Simulation summary

With DFT-r2SCAN, we obtain for LuScAlN3 (Imm2) a volume of the conventional unit cell (12 atoms) of 134.3 Å³ and a volume per atom of 11.19 Å³. Calculations on ThTe₂I₂ (C2/m) with PET-OMat-S+D3(BJ) (machine-learned potential) yield a volume of the conventional unit cell of 768.5 Å³ and a number of atoms in the cell of 20.